When KICl2 (potassium dichloroiodate(I)) [P2_1/c] is calculated with r2SCAN+rVV10, the I–Cl nearest-neighbor distance is 2.56 Å and the K–Cl nearest-neighbor distance is 3.10 Å.

We ran r2SCAN+rVV10 on Eu2TeI2 [R-3m] and found that its average volume of europium atoms by Bader partitioning is 22.1 Å3, its average volume of tellurium atoms by Bader partitioning is 47.8 Å3 and its average volume of iodine atoms by Bader partitioning is 53.0 Å3.

When TiRh3 [Pm-3m] is calculated with RPA@r2SCAN, the formation energy from the elements is -0.62 eV atom⁻¹.

When BaMg2Zn3 [Cmcm] is calculated with r2SCAN meta-GGA, the Fermi-level density of states is 0.50 per eV per atom.

We ran r2SCAN+rVV10 on MgGaAt5 [P-3m1] and found that its magnetic moment is 0.00 μB/atom.

We ran HSE06 hybrid DFT on rutile TiO2 [P42/mnm] and found that its magnetic moment is 0.00 μB/atom.

We ran r2SCAN+U on ZnNpF6·3H2O [C2/c] and found that its Np-projected spin moment magnitude from a calculation with spin-orbit coupling is 2.49 Bohr magnetons.

When HfPtCo2Ni2 [P-4m2] (2/2 SL) is calculated with DFT (PBEsol), the density is 13.59 g/cm^3, the average nearest-neighbor distance ⟨dNN⟩ is 2.475 Å, the length of lattice vector a is 4.707 Å, the lattice parameter c is 6.715 Å, the mean separation ⟨d⟩ between nickel and its 6 closest neighbors is 2.364 Å and the mean separation ⟨d⟩ between cobalt and its 6 closest neighbors is 2.356 Å.

When SrRuGe [P4/nmm] is calculated with r2SCAN+rVV10, the elastic constant C11 is 152 GPa, the elastic constant C12 is 45.2 GPa, the elastic constant C13 is 30.3 GPa, the elastic constant C33 is 46.0 GPa, the elastic constant C44 is 26.6 GPa and the elastic constant C66 is 68.4 GPa.

We ran HSE06 hybrid DFT on Na3NiO2 [P4_2/mnm] (FM) and found that its magnetic moment is 0.17 μB/atom.

When MnFeP4O12 [C2/c] is calculated with HSE06 hybrid DFT, the optical dielectric constant is 2.62, the optical refractive index is 1.62, the optical anisotropy Δn is 0.020, the electronic zero-frequency reflectivity R(0) is 0.056 and the electronic contribution to the polarizability is 18.6 Å³ per formula unit.

When TiCo4Pt [F-43m] (under biaxial strain of -1.5% in the (111) plane, other dimensions fixed) is calculated with DFT (PBEsol), the magnetic moment is 0.88 μB/atom.

We ran HSE06 hybrid DFT on Pb2Sn2HgSe5 [Cm] (on the lattice of Pb2Sn2HgS5) and found that its calculated lowest direct band-gap energy E_dir is 0.574 eV.

We ran r2SCAN meta-GGA on CuZn2GaTe4 [I-42m] ((100) in-plane biaxial strain of +1.6%) and found that its lowest optical-branch frequency at the BZ center (negative for an imaginary mode) is 59.13 cm^-1.

We ran HSE06 hybrid DFT on KMgCo2Cl8 [P-1] and found that its calculated energy band gap is 0.41 eV.

We ran GFN1-xTB (tight binding) on InGaAl2P2SbAs [Cm] and found that its mean atomic volume is 23.0 A^3/atom.

We ran DFT (PBEsol) on CrRh6Ru [P4/mmm] and found that its transverse acoustic velocity vT in polycrystalline form is 3.873 km/s and its θD^el is 539.8 K.

When KTlTe [Pnma] is calculated with r2SCAN+rVV10, the formation energy from the elements is -0.77 eV atom⁻¹.

We ran r2SCAN meta-GGA on HfFe6Al6 [Immm] and found that its modulus of rigidity (G) is 98.1 GPa, its modulus of elasticity is 236 GPa, its Poisson's ratio (μ) is 0.20, its density is 6.35 g/cm^3, its hydrostatic bulk modulus is 133 GPa and its elastic anisotropy (universal index) is 0.71.

We ran Boltzmann equation in r2SCAN+rVV10 on SiTeS [P2_1/c] (remark: relaxed again to an a axis 8% shorter than its try's) and found that its ratio of coherence conductivity κc to total lattice thermal conductivity κL at 300 K (BTE with the r2SCAN functional) is 3.00 % and its average frequency-normalised phonon broadening at 300 K at the r2SCAN level is 1.3 %.

When CsRb2CrO4 [I-42m] is calculated with r2SCAN+U, the 5p-projected electron count per Cs site in the occupied bands is 5.9, the occupied Cs 5p band centre relative to the VBM is -9.67 eV, the 4p-projected electron count per Rb site in the occupied bands is 5.9, the occupied Rb 4p band centre relative to the VBM is -11.67 eV, the 3d-projected electron count per Cr site in the occupied bands is 4.0 and the occupied Cr 3d band centre relative to the VBM is -4.87 eV.

We ran r2SCAN meta-GGA on TaSi [Immm] and found that its modulus of rigidity (G) is 113 GPa, its modulus of elasticity is 283 GPa, its Poisson's ratio (μ) is 0.25, its density is 10.6 g/cm^3, its hydrostatic bulk modulus is 182 GPa and its elastic anisotropy (universal index) is 0.68.

When Ba5Ta4O15 [P-3m1] is calculated with r2SCAN+rVV10, the bulk modulus B is 133 GPa.

When WGe5C6 [C222] (6 GPa) is calculated with DFT (PBEsol), the lowest optical-branch frequency at the BZ center (negative for an imaginary mode) is 133.1 cm^-1.